Calculated properties

[PET-OMat-S (machine-learned potential)] Ba2Zn2SiPb (space group P-6m2, hexagonal) (remark: without LO-TO splitting): highest phonon wavenumber at q = 0 (without LO–TO splitting) = 199 cm⁻¹
[r2SCAN] Ac2MgH8 (actinium magnesium hydride) (space group Imm2, orthorhombic): me* = 0.48 m0
[r2SCAN] HfWO4 (hafnium tungsten oxide) (space group Pmn21, orthorhombic): ρ_calc = 9.97 g/cm^3, energy relative to competing phases = 89 meV/atom, atomisation energy per atom = 7.14 eV/atom
[PBEsol] ordered Mg0.5Hg0.5SnAs1.5P0.5 (space group P1, triclinic), +2.25% (001) biaxial strain, out-of-plane dimension fixed: minimum optical phonon frequency ω_min at the Γ point (imaginary modes negative) = 40.63 cm⁻¹